VNi5 (space group C2/m) was studied in r2SCAN meta-GGA, where its cell volume equals 129.0 Å³ and its number of formula units Z equals 2.
ZrTaTiWC4 (space group Cm) was studied in r2SCAN meta-GGA, where its volume of the unit cell (16 atoms) equals 177.3 Å³ and its volume per atom equals 11.08 Å³.
TiIn6 (space group Fm-3m) was studied in r²SCAN+D3(BJ)-ATM, where its unit-cell volume equals 666.2 Å³ and its number of formula units Z equals 4.
Hf4FeGa (space group P4/mcc) was studied in SevenNet-0 (machine-learned potential), where its cell volume V (Z = 2) equals 230.8 Å³.
ZrSrO3 (space group Imma) was studied in DFT (PBEsol), where its volume of the conventional unit cell equals 275.1 Å³ and its number of formula units Z equals 4.
PaLiCSe (space group R-3m) was studied in r2SCAN meta-GGA, where its volume of the conventional unit cell (hexagonal axes) equals 433.4 Å³ and its number of atoms in the cell equals 24.
BiSbSeTe2 (space group P2/m) was studied in rVV10, where its unit cell volume (Z = 2) equals 331.5 Å³ and its volume per atom equals 33.15 Å³.
Within PBE+D3, Ag2P2Te5S (space group C2) is found to have a cell volume V of 565.6 Å³ and a number of formula units Z of 2.
Within rVV10, GaInSSe (space group P3m1) is found to have a unit cell volume (4 atoms) of 105.3 Å³ and a volume per atom of 26.33 Å³.
Cd7Pt2Gd (space group Pmmm) was studied in r2SCAN meta-GGA, where its unit cell volume (Z = 1) equals 231.4 Å³ and its volume per atom equals 23.14 Å³.
BiSnIn (space group F-43m) was studied in r2SCAN meta-GGA, where its conventional cell volume equals 404.8 Å³ and its number of atoms in the cell equals 12.
Within r2SCAN meta-GGA, Sn2AlCa (space group I4/mmm) is found to have a unit cell volume (Z = 4) of 420.3 Å³.
CoLuF5 (space group C2/c) was studied in DFT (PBEsol), where its cell volume (28 atoms) equals 392.7 Å³ and its volume per atom equals 14.03 Å³.
Within rVV10, SnTeS4 (space group C2/m) is found to have a volume of the conventional unit cell of 292.8 Å³ and a number of formula units Z of 2.
Within r²SCAN+rVV10, ZnHg2MgSe4 (space group I-4) is found to have a cell volume of 422.6 Å³ and a number of formula units Z of 2.
CaGa2I6 (space group R3) was studied in r²SCAN+rVV10, where its unit-cell volume (hexagonal axes) equals 1072 Å³ and its number of formula units Z equals 3.